Computed values

1. LuMgHf2N4 in I-4m2, tetragonal: r2SCAN unit cell volume (Z = 2) 187.5 Å³, volume per atom 11.72 Å³
2. Cd2Zn2SSe3 in P3m1: Stillinger-Weber (force field) unit cell volume 195.6 Å³, number of formula units Z 1, volume per atom 24.45 Å³
3. IrPd3In4 in P4/mmm: MACE-MPA-0 (machine-learned potential) (remark: doubtful: it relaxed to a cell whose proportions differ from the given one's by over 8%) unit cell volume (Z = 1) 141.1 Å³
4. TmOCl in P4/nmm, tetragonal: PBE unit cell volume (Z = 2) 117.7 Å³
5. BaSrCuGa in R3m, rhombohedral: r2SCAN+rVV10 unit cell volume (hexagonal axes, 12 atoms) 417.5 Å³, volume per atom 34.79 Å³
6. half-Heusler NaMgP: rSCAN unit cell volume (Z = 4) 253.4 Å³, volume per atom 21.12 Å³
7. B19 MoIr: PET-OMAD-S (machine-learned potential) unit cell volume 58.10 Å³, number of formula units Z 2
8. Sn4SeTe3 in Pmmm, orthorhombic: PBEsol unit cell volume 238.6 Å³, number of formula units Z 1
9. TaWCo9Cu in R3m: HSE06 unit cell volume (hexagonal axes, Z = 3) 442.8 Å³, volume per atom 12.30 Å³
10. Ag3Cd2BiO6 in C2/m: HSE06 unit cell volume 378.6 Å³, number of atoms in the cell 24
11. Li2LaSbTe3S in Pm: rVV10 unit cell volume 231.0 Å³, number of atoms in the cell 8
12. Cd2HgS3 in Imm2: r2SCAN unit cell volume (12 atoms) 308.2 Å³